Computed values

Cl6 Cs1 Er1 Mn1 (space group P312, trigonal) was studied in r2SCAN+U+rVV10, where its average Cs Bader charge equals 0.90 e, its average Er Bader charge equals 2.13 e, its average Mn Bader charge equals 1.46 e and its average Cl Bader charge equals -0.75 e. Within r2SCAN+U shifted to the HSE06 gap, Mg2FeNbO6 (space group R3) is found to have a lowest photon energy with direct absorption coefficient α_dir ≥ 1 μm⁻¹ of 4.11 eV, a theoretical absorption onset energy minus bandgap of 0.18 eV, a lowest photon energy with direct absorption coefficient α_dir ≥ 10 μm⁻¹ of 4.19 eV, a direct absorption coefficient at 589 nm of 0.00 per μm and an ideal solar cell efficiency η (thickness L = 0.5 μm, direct absorption) of 0.0 %. Ga1 Hf1 Pt1 Rh1 (space group I-4m2, tetragonal) was studied in PBEsol, where its lowest zone-center optical phonon frequency (negative if imaginary) equals 115.5 cm-1, its basal-plane ρe-ph at room temperature equals 36.84 micro-ohm cm, its phonon-limited electrical resistivity ρc at room temperature equals 12.86 micro-ohm cm, its total EPC strength λ equals 0.116 and its electron mean free path λ (300 K) equals 21.50 nm. Co2SbTe (space group P-6m2) was studied in r2SCAN with spin–orbit coupling, where its magnetization due to electron spin equals 0.43 T. Electrons in Ba1 I2 O6 (space group C2/c, monoclinic) was studied in r2SCAN with spin–orbit coupling, where its S at carrier concentration 1e+18 cm⁻³ and T = 900 K equals -724 μV K⁻¹, its S at carrier concentration 1e+19 cm⁻³ and T = 900 K equals -526 μV K⁻¹, its S at carrier concentration 1e+20 cm⁻³ and T = 900 K equals -328 μV K⁻¹ and its S at carrier concentration 1e+21 cm⁻³ and T = 900 K equals -132 μV K⁻¹. ScCrN2 (space group R-3m) (at 300 K) was studied in r2SCAN, where its wavenumber below which modes carry 50% of the heat in a polycrystal with 100 nm grains equals 194 cm-1 and its wavenumber below which modes carry 90% of the heat in a polycrystal with 100 nm grains equals 377 cm-1. Al2Se3 (space group Imm2) (at 300 K) was studied in r2SCAN+rVV10, where its lattice thermal conductivity (κl) along [100] equals 16 W/mK, its LTC along the b-axis equals 7.5 W/mK and its lattice thermal conductivity along the c axis equals 6.9 W/mK. Within r2SCAN with HSE06 band edges, Cl on O's site in HoTaO4 (space group C2/c) (site 8f at 0.16 0.29 0.66, in the growth that favours it most) (remark: further charges may be stable) is found to have a formation energy (charge +1, Fermi level at VBM) of -1.57 eV, a formation energy (charge 0, Fermi level at VBM) of 2.66 eV and a formation energy (charge -1, Fermi level at VBM) of 7.43 eV. Co6 Fe1 Zr2 (space group C2/m, monoclinic) was studied in r2SCAN, where its saturation magnetic polarisation Js equals 1.06 T and its spin polarization at EF equals -45 %. Within r2SCAN+rVV10, RbTlSiS3 (space group C2/m) is found to have an average Bader volume per Rb atom of 28.1 Å3, an average Bader volume per Tl atom of 31.5 Å3, an average Bader volume per Si atom of 5.8 Å3 and an average Bader volume per S atom of 33.6 Å3. C14H6Br2S4 (space group P21/c, monoclinic) was studied in r2SCAN+rVV10, where its atomic volume equals 13.4 Å3/atom. Within an estimate of Ce³⁺'s light (r2SCAN+U ΔSCF and a learned potential's force constants, scaled to measurement), Ba1 Ca1 O4 Si1 (space group Pnma, orthorhombic) (remark: in a strongly distorted host) is found to have an estimated Ce³⁺ 5d→4f emission energy of 3.03 eV. Within r2SCAN, Cd1 K1 O2 Tl1 (space group I4mm, tetragonal) (remark: doubtful) is found to have an electron band mass of 1.87 m_0. C6Cl4Te6Ru2 (space group C2/m) (at 2 GPa) was studied in HSE06, where its theoretical band gap Eg equals 1.70 eV. Within r2SCAN, Cs2TiSnMo2O8(AsO4)2 (space group P-1) is found to have an atomic volume of 17.9 Å3/atom. In1 Pd1 (space group Pm-3m, cubic) was studied in r2SCAN+rVV10, where its magnetization M equals 0.00 μB/atom. Cl on Se's site in HfSe3 (space group P21/m) (site 2e at 0.74 0.25 0.45) was studied in HSE06 (remark: further charges may be stable), where its (+/0) CTL above the VBM equals 0.90 eV and its (+/0) CTL below the CBM equals 0.04 eV. C6H10O5 (space group C2, monoclinic) was studied in r2SCAN+rVV10, where its hole effective mass at 5° from the a axis equals 2.0 m_0, its hole effective mass at 5° from the c* axis equals 2.7 m_0 and its hole mass along the b-axis equals 13 m_0. Within r2SCAN with spin–orbit coupling, Fe3 Ge1 (space group Pm-3n, cubic) is found to have an orbital magnetic moment of iron with spins along the a axis of 0.058 μB and an orbital magnetic moment of germanium with spins along the a axis of 0.004 μB. Fe5 Zr1 (space group F-43m, cubic) (external pressure of 5 GPa) was studied in HISS (remark: without LO-TO splitting), where its top zone-centre optical mode equals 401 cm-1. Within HSE06, Ag1 Si1 Y2 (space group Amm2, orthorhombic) is found to have a DOS within ~0.2 eV of EF of 0.482 states/eV per atom, an average Fermi velocity of 3.399 10⁵ m/s, a Voigt–Reuss–Hill shear modulus of 46.63 GPa, a Young's modulus (Voigt–Reuss–Hill average) of 116.0 GPa, a Hill-averaged Poisson ratio of 0.244 and a longitudinal sound speed in the polycrystalline material of 5.030 km/s. AsS2 (space group P-1) was studied in r2SCAN+rVV10 shifted to the HSE06 gap, where its theoretical absorption onset energy minus bandgap equals 0.17 eV, its lowest photon energy with direct absorption coefficient α_dir ≥ 10 μm⁻¹ equals 2.69 eV, its direct absorption coefficient at 589 nm equals 0.00 per μm and its ideal solar cell efficiency η (thickness L = 0.5 μm, direct absorption) equals 11.7 %. As1 Er1 O1 Zn1 (space group P4/nmm, tetragonal) was studied in r2SCAN, where its single-crystal elastic constant C11 equals 207 GPa, its single-crystal elastic constant C12 equals 38.9 GPa, its single-crystal elastic constant C13 equals 44.3 GPa, its single-crystal elastic constant C33 equals 130 GPa, its single-crystal elastic constant C44 equals 21.8 GPa and its single-crystal elastic constant C66 equals 45.9 GPa. Co2 Sn2 Ti1 (space group Pmmn, orthorhombic) was studied in r2SCAN with spin–orbit coupling, where its magnetocrystalline anisotropy constant equals 0.010 MJ/m³, its E_MCA equals 0.0051 meV per magnetic atom and its magnetization due to electron spin equals 0.10 T. Ba3Ga3N5 (space group P-1) was studied in r2SCAN, where its Pugh ratio (K/G) equals 2.40, its longitudinal sound velocity vL equals 4.85 km/s, its vt equals 2.51 km/s, its average elastic wave velocity vm equals 2.81 km/s, its TD equals 326 K and its κph,min equals 0.83 W/mK. A random alloy of Zr0.743Ce0.257O2 (space group Fm-3m, cubic) was studied in r2SCAN, where its mean first-shell distance R for Zr–O pairs equals 2.25 Å and its mean first-shell distance R for Ce–O pairs equals 2.34 Å. Within r2SCAN+rVV10, Rb3Fe2S4 (space group Pnma) (at 300 K) is found to have a lattice contribution to the thermal conductivity of 0.86 W/mK, a phonon thermal conductivity of the isotopically pure crystal of 0.87 W/mK, a lattice thermal conductivity including grain-boundary scattering (100 nm grains) of 0.69 W/mK, a lattice thermal diffusivity αL of 0.59 mm²/s, an isochoric volumetric heat capacity of 1.45 MJ/(m³ K) and a heat-capacity-weighted relative anharmonic linewidth (% of phonon frequency) of 3.2. Ga1 La1 Ru1 (space group P4/nmm, tetragonal) was studied in r2SCAN, where its PDOS(EF) of lanthanum 5d orbitals per eV per atom of La equals 0.49, its PDOS(EF) of lanthanum 4f orbitals per eV per atom of La equals 0.047, its PDOS(EF) of ruthenium 4d orbitals per eV per atom of Ru equals 0.21, its PDOS(EF) of gallium 4s orbitals per eV per atom of Ga equals 0.012 and its PDOS(EF) of gallium 4p orbitals per eV per atom of Ga equals 0.22. Ca1 P1 Ru1 (space group P4/nmm, tetragonal) was studied in r2SCAN, where its shear modulus of elasticity equals 47.6 GPa, its Young's modulus E equals 116 GPa, its ν equals 0.22, its calculated density equals 5.16 g/cm³, its bulk modulus equals 42.2 GPa and its universal anisotropy equals 5.6. Within r2SCAN, Nb3 O24 P6 Y1 (space group R3, rhombohedral) is found to have a linear pressure coefficient of Eg of 54.3 meV/GPa, a theoretical change in band gap per unit volumetric strain of -2.96 eV, a theoretical direct-gap volume deformation potential aV of -3.37 eV and a bulk modulus of 54.6 GPa. Pb1 Se3 Sn2 (space group P21/m, monoclinic) was studied in vdW-DF3-opt1 (remark: doubtful: it includes the strain energy of another functional's geometry), where its ΔHf equals -0.44 eV atom⁻¹. YCrNpO6 (space group P-31c) was studied in r2SCAN, where its ΔHf equals -3.13 eV atom⁻¹.